Simulation summary

With r2SCAN meta-GGA, we obtain for Eu5HSi3 in I422 a ⟨q_Bader⟩(Eu) of 1.22 e, a ⟨q_Bader⟩(Si) of -1.78 e and a ⟨q_Bader⟩(H) of -0.76 e.
Calculations on CrZn in P4/nmm (parallel magnetic moments) with DFT (PBEsol) yield a mean atomic volume of 12.5 Å³ per atom.
With r2SCAN+rVV10, we obtain for the cubic KBr(100)/cubic BaS(100) interface a work of separation of 0.569 J m⁻², a minimum interfacial distance of 3.21 Å and an interface dipole barrier of 0.101 eV.
Calculations on amorphous Ge40Te37S23 with r2SCAN+rVV10 (remark: a learned potential made the glass) yield a mass per unit volume of 4.72 g/cm^3.